Simulation summary

| compound | space group | theory | remark | result | measured |
|---|---|---|---|---|---|
| SrSiF6 | Fm-3m | r2SCAN meta-GGA | - | crystallographic density D_x 2.77 g/cm3; energy relative to competing phases 42 meV/atom; cohesive energy per atom 5.23 eV per atom | - |
| SrMgMnO3 | Imm2 | r²SCAN+U | - | crystallographic density D_x 4.68 g/cm3 | - |
| CsTmZnTe3 | Cmcm | r²SCAN+rVV10 | - | crystallographic density D_x 5.95 g/cm3; energy relative to competing phases -27 meV/atom | density 5.955 g/cm³ (orthorhombic, 153 K, calculated from X-ray cell) |
| CuGaTiSe3 | Cmcm | r2SCAN meta-GGA | - | crystallographic density D_x 5.68 g/cm3 | - |
| MgBeS2 | I-42d | r²SCAN+rVV10 | - | crystallographic density D_x 2.24 g/cm3; energy relative to competing phases 76 meV/atom; cohesive energy per atom 4.36 eV per atom | - |
| ZnBeSi2N4 | Pc | r2SCAN meta-GGA | - | crystallographic density D_x 4.16 g/cm3; energy relative to competing phases 30 meV/atom; cohesive energy per atom 5.36 eV per atom | - |
| melt-quenched amorphous Al0.8Sc0.2O0.83N0.447 | - | r²SCAN+rVV10 | a learned potential made the glass | dens. 3.236 g/cm3; modulus of elasticity in tension 173.810 GPa; mean cation coordination number 4.492; average bond length 1.912 Å; ΔE_form -2.620 eV per atom | - |
| amorphous In65Hf24Zr11 oxide | - | r²SCAN+rVV10 | a learned potential made the glass | mass density ρ_m 7.33 g/cm3 | - |
| ordered Sn0.25Ge0.75Te | R3m | GGA-PBEsol | - | crystallographic density D_x 6.353 g/cm3; mean distance to the closest neighbouring atom 2.862 Å; unit-cell parameter a 8.477 Å; length of lattice vector c 10.67 Å; average distance from Ge to its 6 nearest neighbors 3.034 Å; average distance from Sn to its 6 nearest neighbors 3.029 Å | - |
| melt-quenched amorphous Si0.67Al0.33O0.976N0.573 | - | r²SCAN+rVV10 | a learned potential made the glass | mass density ρ_m 2.85 g/cm3 | - |
| melt-quenched amorphous Ge23As28Se32S17 (at.%) | - | r²SCAN+rVV10 | a learned potential made the glass | dens. 4.014 g/cm3; modulus of elasticity in tension 20.671 GPa; average number of nearest neighbors per atom 2.723; average bond length 2.386 Å; ΔE_form -0.116 eV per atom | - |
| Sc3Si4Bi3 | P2/m | r²SCAN+rVV10 | - | crystallographic density D_x 6.32 g/cm3; energy relative to competing phases 62 meV/atom; D(E_F) 0.32 per eV per atom | - |
| CoPt4Al3 | I4/mmm | r2SCAN meta-GGA | - | crystallographic density D_x 13.60 g/cm3; energy relative to competing phases 61 meV/atom; cohesive energy per atom 5.61 eV per atom; D(E_F) 0.26 per eV per atom | - |
| Bi3GaSe6 | P3m1 | r²SCAN+rVV10 | - | crystallographic density D_x 7.02 g/cm3; energy relative to competing phases 49 meV/atom; cohesive energy per atom 3.14 eV per atom | - |
| BiCuP2Se6 | R-3 | r²SCAN+rVV10 | - | crystallographic density D_x 5.33 g/cm3; energy relative to competing phases 5 meV/atom; cohesive energy per atom 3.22 eV per atom | - |
| Zn4SnO5 | Pca21 | r²SCAN+rVV10 | - | crystallographic density D_x 5.73 g/cm3; energy relative to competing phases 14 meV/atom; cohesive energy per atom 4.05 eV per atom | - |
| SrTbF5 | P21/c | r2SCAN meta-GGA | - | crystallographic density D_x 5.94 g/cm3; energy relative to competing phases 31 meV/atom | - |
| TiSi2 | Immm | r2SCAN meta-GGA | - | crystallographic density D_x 4.13 g/cm3; energy relative to competing phases 202 meV/atom; cohesive energy per atom 5.01 eV per atom; D(E_F) 0.41 per eV per atom | TiSi2 (Fddd): density 4.13 g/cm³ (pycnometry) |
| amorphous As35Si9Te43.7S12.3 | - | a learned potential | - | dens. 4.585 g/cm3; atomic density (N) 31.223 atoms/nm³; average number of nearest neighbors per atom 2.608 | - |
| Ga7B3 | Fm-3 | r2SCAN meta-GGA | - | crystallographic density D_x 5.54 g/cm3; energy relative to competing phases 160 meV/atom; cohesive energy per atom 3.68 eV per atom; D(E_F) 0.11 per eV per atom | - |
| TiGaSi | Cmcm | r2SCAN meta-GGA | - | crystallographic density D_x 5.38 g/cm3; energy relative to competing phases 27 meV/atom; D(E_F) 0.50 per eV per atom | - |
| chalcopyrite MgGeAs2 | - | r2SCAN meta-GGA | - | crystallographic density D_x 4.16 g/cm3; energy relative to competing phases 7 meV/atom; cohesive energy per atom 3.19 eV per atom | - |
| TiIn2Ge | I4/mmm | r2SCAN meta-GGA | - | crystallographic density D_x 7.48 g/cm3; energy relative to competing phases 267 meV/atom; cohesive energy per atom 3.40 eV per atom; D(E_F) 0.54 per eV per atom | - |
| Y7Al24WO48 | C2 | r2SCAN meta-GGA | - | crystallographic density D_x 4.33 g/cm3; energy relative to competing phases 78 meV/atom; cohesive energy per atom 6.59 eV per atom | - |